compound & symmetry & case & theory & remark & result \\
\hline
HfZrInC & P-6m2 & - & r²SCAN & - & energy above hull 0.0 meV/atom; cohesive energy 6.34 eV/atom; states at Fermi level 0.25 per eV per atom; unenhanced Sommerfeld coefficient 2.32 mJ/(mol K²); density 9.15 g/cm³; formation energy with spin-orbit coupling -0.828 eV/atom \\
Rh2Ru & Immm & - & r²SCAN & - & lowest optical phonon at the zone centre (negative if imaginary) 154.8 cm⁻¹; mean linear thermal expansion coefficient at 300 K 7.661 10⁻⁶/K; mean Grüneisen parameter at 300 K 2.380; heat capacity at constant pressure at 300 K 73.47 J/(mol K); entropy at 298.15 K 92.16 J/(mol K) \\
amorphous La50Zr40Hf10 oxide & - & - & r2SCAN+rVV10 & a learned potential made the glass & vibrational entropy at 300 K 2.74 k_B per atom; zero-point energy 58.3 meV/atom \\
Sn$_{2}$CuAs$_{3}$ & Cc & - & r2SCAN+rVV10 & - & vibrational entropy (50 K) 31.8 J/(mol K); vibrational entropy (100 K) 84.6 J/(mol K); vibrational entropy (200 K) 166.8 J/(mol K); vibrational entropy (298 K) 222.0 J/(mol K); vibrational entropy (600 K) 324.0 J/(mol K); vibrational entropy (1000 K) 399.6 J/(mol K) \\
CrBe3 & Pm-3m & - & r2SCAN, harmonic, at constant volume & - & harmonic heat capacity at 298 K by r2SCAN 65.2 J/(mol K) \\
VGe$_{2}$ & I4/mmm & - & PBEsol+DMFT & - & electronic heat capacity coefficient γ 3.621 mJ/(mol K²) \\
CoNi4 & I4/m & +1.5% shear strain between [110] and [001] & PBEsol+DMFT & - & electronic heat capacity coefficient γ 129.80 mJ/(mol K²) \\
La12Co5S & C2/m & - & r2SCAN+rVV10 & - & energy above hull 125 meV/atom; cohesive energy 4.56 eV/atom; states at Fermi level 0.73 per eV per atom; unenhanced Sommerfeld coefficient 31.0 mJ/(mol K²); density 6.14 g/cm³ \\
AlPd$_{6}$Sc$_{5}$ & Immm & - & r²SCAN & - & energy above hull 24 meV/atom; cohesive energy 4.93 eV/atom; states at Fermi level 0.55 per eV per atom; unenhanced Sommerfeld coefficient 15.6 mJ/(mol K²); density 7.15 g/cm³ \\
VCdO$_{3}$Cl & Pnma & - & r²SCAN & - & isochoric heat capacity (50 K) 30.6 J/(mol K); isochoric heat capacity (100 K) 64.8 J/(mol K); isochoric heat capacity (200 K) 100.8 J/(mol K); isochoric heat capacity (298 K) 118.2 J/(mol K); isochoric heat capacity (600 K) 138.6 J/(mol K); isochoric heat capacity (1000 K) 145.2 J/(mol K) \\
Rh$_{6}$MnMo & P4/mmm & - & r²SCAN & - & energy above hull 0.0 meV/atom; cohesive energy 5.45 eV/atom; states at Fermi level 0.66 per eV per atom; unenhanced Sommerfeld coefficient 12.56 mJ/(mol K²); density 11.48 g/cm³ \\
SnRh$_{3}$ & I4/mmm & - & PBEsol+DMFT & - & electronic heat capacity coefficient γ 19.716 mJ/(mol K²) \\
Al$_{3}$OsU$_{2}$ & P6$_{3}$/mmc & - & r²SCAN & - & isochoric heat capacity (50 K) 46.8 J/(mol K); isochoric heat capacity (100 K) 87.6 J/(mol K); isochoric heat capacity (200 K) 124.8 J/(mol K); isochoric heat capacity (298 K) 137.4 J/(mol K); isochoric heat capacity (600 K) 146.4 J/(mol K); isochoric heat capacity (1000 K) 148.2 J/(mol K) \\
Sn$_{6}$Hf$_{5}$Sc$_{5}$ & Amm2 & - & r²SCAN & - & energy above hull 29 meV/atom; cohesive energy 5.03 eV/atom; states at Fermi level 0.49 per eV per atom; unenhanced Sommerfeld coefficient 18.4 mJ/(mol K²); density 8.56 g/cm³; formation energy with spin-orbit coupling -0.564 eV/atom \\
La$_{4}$NBrCl$_{4}$ & C2/m & - & r2SCAN+rVV10 & - & energy above hull 53 meV/atom; cohesive energy 5.07 eV/atom; states at Fermi level 0.08 per eV per atom; unenhanced Sommerfeld coefficient 1.8 mJ/(mol K²); density 4.80 g/cm³ \\
ordered Mg$_{0.5}$Zn$_{0.5}$Zr$_{2}$ & P4/mmm & - & r²SCAN & - & energy above hull 24 meV/atom; cohesive energy 4.42 eV/atom; states at Fermi level 0.98 per eV per atom; unenhanced Sommerfeld coefficient 6.93 mJ/(mol K²); density 5.76 g/cm³ \\
CeAu2In & Fm-3m & - & r²SCAN & - & cohesive energy 4.03 eV/atom; states at Fermi level 0.58 per eV per atom; unenhanced Sommerfeld coefficient 5.48 mJ/(mol K²); density 11.94 g/cm³; formation energy with spin-orbit coupling -0.730 eV/atom \\
Sn$_{4}$Mg$_{2}$Sr$_{3}$ & C2/m & - & r²SCAN & - & energy above hull 18 meV/atom; cohesive energy 3.06 eV/atom; states at Fermi level 0.21 per eV per atom; unenhanced Sommerfeld coefficient 4.50 mJ/(mol K²); density 4.72 g/cm³; formation energy with spin-orbit coupling -0.630 eV/atom \\
Sn$_{2}$Pt$_{2}$Sc & P2$_{1}$/m & - & r²SCAN & - & energy above hull 56 meV/atom; cohesive energy 5.23 eV/atom; states at Fermi level 0.36 per eV per atom; unenhanced Sommerfeld coefficient 4.20 mJ/(mol K²); density 10.81 g/cm³; formation energy with spin-orbit coupling -0.826 eV/atom \\
W$_{52}$Ni$_{37}$Al$_{11}$ metallic glass & - & - & r²SCAN & a learned potential made the glass; some cells are partly ordered & vibrational entropy at 300 K 4.01 k_B per atom; zero-point energy 33.0 meV/atom \\
Ni$_{5}$V & C2/m & - & r²SCAN & - & energy above hull 21 meV/atom; cohesive energy 4.78 eV/atom; states at Fermi level 0.94 per eV per atom; unenhanced Sommerfeld coefficient 13.32 mJ/(mol K²); density 8.90 g/cm³ \\
NiFe$_{2}$Zr$_{8}$ & C2/m & - & r²SCAN & - & energy above hull 135 meV/atom; cohesive energy 5.41 eV/atom; states at Fermi level 0.91 per eV per atom; unenhanced Sommerfeld coefficient 23.4 mJ/(mol K²); density 6.94 g/cm³ \\
Ir$_{3}$Ni & P$\bar{6}$m2 & - & r²SCAN & - & energy above hull 86 meV/atom; cohesive energy 6.43 eV/atom; states at Fermi level 1.10 per eV per atom; unenhanced Sommerfeld coefficient 10.32 mJ/(mol K²); density 19.53 g/cm³; formation energy with spin-orbit coupling 0.066 eV/atom \\
Sc$_{2}$PtMgO$_{6}$ & R$\bar{3}$ & - & r²SCAN & - & isochoric heat capacity (50 K) 16 J/(mol K); isochoric heat capacity (100 K) 60 J/(mol K); isochoric heat capacity (200 K) 140 J/(mol K); isochoric heat capacity (298 K) 185 J/(mol K); isochoric heat capacity (600 K) 230 J/(mol K); isochoric heat capacity (1000 K) 242 J/(mol K) \\
RhAs & Pnma & - & r²SCAN & - & isochoric heat capacity (50 K) 13.8 J/(mol K); isochoric heat capacity (100 K) 32.4 J/(mol K); isochoric heat capacity (200 K) 44.2 J/(mol K); isochoric heat capacity (298 K) 47.2 J/(mol K); isochoric heat capacity (600 K) 49.2 J/(mol K); isochoric heat capacity (1000 K) 49.6 J/(mol K) \\
H$_{3}$O$_{5}$LiS & Pna2$_{1}$ & - & r²SCAN & - & vibrational entropy (50 K) 12 J/(mol K); vibrational entropy (100 K) 38 J/(mol K); vibrational entropy (200 K) 89 J/(mol K); vibrational entropy (298 K) 134 J/(mol K); vibrational entropy (600 K) 242 J/(mol K); vibrational entropy (1000 K) 343 J/(mol K) \\
PdIrYSi$_{2}$ & I$\bar{4}$m2 & - & r²SCAN & - & energy above hull 59 meV/atom; cohesive energy 5.95 eV/atom; states at Fermi level 0.47 per eV per atom; unenhanced Sommerfeld coefficient 5.55 mJ/(mol K²); density 8.87 g/cm³; formation energy with spin-orbit coupling -1.010 eV/atom \\
W$_{57}$Ti$_{35}$Zn$_{8}$ metallic glass & - & - & r²SCAN & a learned potential made the glass; some cells are partly ordered & states at Fermi level 0.82 per eV per atom; bare Sommerfeld coefficient 2.3 ×10⁻⁴ k_B/K per atom \\
Bi$_{2}$GaBa & P4/mmm & - & r2SCAN+rVV10 & - & energy above hull 182 meV/atom; cohesive energy 3.05 eV/atom; states at Fermi level 0.40 per eV per atom; unenhanced Sommerfeld coefficient 3.76 mJ/(mol K²); density 8.32 g/cm³; formation energy with spin-orbit coupling -0.488 eV/atom \\
MnNiTe$_{2}$ & P2$_{1}$/c & - & r2SCAN+rVV10 & - & energy above hull 58 meV/atom; cohesive energy 3.68 eV/atom; states at Fermi level 0.41 per eV per atom; unenhanced Sommerfeld coefficient 3.88 mJ/(mol K²); density 6.79 g/cm³; formation energy with spin-orbit coupling -0.325 eV/atom \\
Ba3Cu2Sc2O5S2 & I4/mmm & - & r²SCAN & - & isochoric heat capacity (50 K) 91 J/(mol K); isochoric heat capacity (100 K) 179 J/(mol K); isochoric heat capacity (200 K) 270 J/(mol K); isochoric heat capacity (298 K) 305 J/(mol K); isochoric heat capacity (600 K) 336 J/(mol K); isochoric heat capacity (1000 K) 344 J/(mol K) \\
InMgCuTe$_{3}$ & Cm & - & r2SCAN+rVV10 & - & isochoric heat capacity (50 K) 65.4 J/(mol K); isochoric heat capacity (100 K) 109.8 J/(mol K); isochoric heat capacity (200 K) 136.8 J/(mol K); isochoric heat capacity (298 K) 143.4 J/(mol K); isochoric heat capacity (600 K) 148.2 J/(mol K); isochoric heat capacity (1000 K) 148.8 J/(mol K) \\